rVV10 predicts that GeBiTe3 in P21/m, no. 11 has a conventional cell volume (Z = 2) of 327.5 Å³ and a volume per atom of 32.75 Å³.